Crystal & Space group & Theory & Volume-normalized absorption cross section of a small nanosphere in water (400–700 nm) [μm²/μm³] & Volume-normalized absorption cross section of a small nanosphere in water (700–1350 nm) [μm²/μm³] \\
\hline
CoGe2 & Cmce & DFT (r2SCAN) & 9.7 & 6.4 \\
Mo$_{12}$Ga$_{2}$AlSi & Pmmm & DFT (r2SCAN) & 8.9 & 3.4 \\
La5Pb3I & P63/mcm & DFT (r2SCAN) & 15 & 5.4 \\
CaPt$_{2}$Zn$_{5}$ & Immm & DFT (r2SCAN) & 21 & 3.6 \\
Mg$_{3}$Mo$_{2}$Al$_{18}$ & Fd-3m & DFT (r2SCAN) & 8.3 & 2.7 \\
Pt$_{3}$Cu$_{3}$In$_{2}$ & Pmmm & DFT (r2SCAN) & 20 & 4.4 \\
Ca$_{3}$Zn$_{2}$In$_{3}$ & Cmcm & DFT (r2SCAN) & 21 & 5.1 \\
Sc$_{4}$Ru$_{2}$In$_{5}$ & P2/m & DFT (r2SCAN) & 17 & 5.0 \\
Hf3Al7 & C2/m & DFT (r2SCAN) & 12 & 4.7 \\
Ba$_{3}$Pt$_{4}$Sb$_{4}$ & Immm & r2SCAN+rVV10 & 23 & 7.1 \\
BaSrCuGe & R3m & r2SCAN+rVV10 & 29 & 10 \\
La4B2N5 & C2/m & DFT (r2SCAN) & 7.6 & 6.4 \\